Computed values

Task: estimate the SevenNet-0 (machine-learned potential) result for CoPtNi in P4/nmm.
Answer: cell volume V (Z = 2) 75.37 Å³

Task: estimate the r2SCAN result for KTa(BO3)2 in R-3c.
Answer: volume of the conventional unit cell (hexagonal axes) 754.2 Å³ and number of atoms in the cell 60

Q: What does HSE06 give for Cd4Se3Te in R-3m?
A: The unit cell volume (hexagonal axes) is 581.1 Å³, the number of formula units Z is 3 and the volume per atom is 24.21 Å³.

Q: What does r2SCAN give for Hf2ZrTl6Ga3 in Fmmm?
A: The cell volume (Z = 4) is 1043 Å³.

Q: What does HSE12 give for Zn2CdS2Se in P3m1?
A: The volume of the conventional unit cell is 110.5 Å³ and the number of atoms in the cell is 6.

Task: estimate the r2SCAN+U+rVV10 result for CsK2MnCl5 in I4/mcm.
Answer: unit cell volume 1045 Å³ and number of formula units Z 4

Q: What does optB86b-vdW give for NbWSe4 in P-6m2?
A: The unit cell volume is 127.8 Å³ and the number of formula units Z is 1.

Q: What does r2SCAN+rVV10 give for Ca2RhP in R3m?
A: The unit cell volume (hexagonal axes) is 317.2 Å³ and the number of atoms in the cell is 12.

Q: What does PBE+D3(BJ) give for HfTiVTe6 in P3m1?
A: The volume of the conventional unit cell is 230.4 Å³ and the number of atoms in the cell is 9.

Q: What does r2SCAN give for Y2Pt4ZnPb3 in P-4m2?
A: The volume of the unit cell is 217.2 Å³, the number of formula units Z is 1 and the volume per atom is 21.72 Å³.

Task: estimate the r2SCAN result for NaTlBaO3 in Cmcm.
Answer: unit cell volume (24 atoms) 378.7 Å³ and volume per atom 15.78 Å³

Task: estimate the PET-OMAD-S (machine-learned potential) result for delta′-NbN in P63/mmc.
Answer: unit cell volume (4 atoms) 41.80 Å³

Task: estimate the r2SCAN result for L12 TiPd3 in Pm-3m.
Answer: cell volume (Z = 1) 59.00 Å³

Task: estimate the MACE-MPA-0 (machine-learned potential) result for LaPbAlTiO6 in P4_2/mmc.
Answer: cell volume (20 atoms) 237.0 Å³ and volume per atom 11.85 Å³

Task: estimate the r2SCAN result for V4N3 in I4/mmm.
Answer: volume of the conventional unit cell (14 atoms) 132.6 Å³

Q: What does TPSS give for half-Heusler LiZnN?
A: The unit cell volume (Z = 4) is 117.4 Å³ and the volume per atom is 9.780 Å³.

Q: What does r2SCAN+D4 give for NbI3F2 in P2_1/m?
A: The cell volume is 380.3 Å³ and the number of formula units Z is 2.

Q: What does MACE-MPA-0 (machine-learned potential) give for cubic perovskite RbCdCl3?
A: The volume of the unit cell is 148.4 Å³, the number of atoms in the cell is 5 and the volume per atom is 29.67 Å³.

Task: estimate the PBEsol result for TaTiMo2 in Fm-3m.
Answer: volume of the unit cell (Z = 4) 253.3 Å³

Q: What does HSEsol give for V4CuRe3As4 in I4mm?
A: The cell volume V is 330.8 Å³ and the number of atoms in the cell is 24.

Task: estimate the rVV10 result for Na2O2 in P-62m.
Answer: volume of the unit cell 149.5 Å³, number of formula units Z 3 and volume per atom 12.46 Å³

Q: What does r2SCAN give for NbPd7 in I4/mmm?
A: The unit cell volume (16 atoms) is 242.0 Å³.

Q: What does vdW-DF3-opt1 give for TeBiI in P3m1?
A: The unit cell volume is 112.0 Å³ and the number of atoms in the cell is 3.

Task: estimate the r2SCAN result for W3SiN6 in P-31m.
Answer: unit cell volume 659.4 Å³ and number of atoms in the cell 60